First-principles data

According to HSE, Rb2Ba2UO6 [C2/m] has a computed smallest direct gap of 4.13 eV, a computed fundamental gap including spin–orbit effects of 3.82 eV and a computed minimum direct band gap with spin-orbit coupling of 3.82 eV.
At the r2SCAN+rVV10 level, C10H6OS2 [P212121] shows a computed smallest direct gap of 2.60 eV.
According to HSE, CsGdO₂ [R3̄m, no. 166] has a computed smallest direct gap of 4.03 eV.
According to r2SCANh, MgAl₂O₄ (magnesium aluminate) [Imma, no. 74] has a computed smallest direct gap of 6.64 eV, a density ρ of 3.67 g/cm³ and an E_compound − E_competing phases of 41 meV per atom. Experimentally, MgAl2O4 (spinel, Fd-3m) has a density of 3.583 g/cm³ (at STP).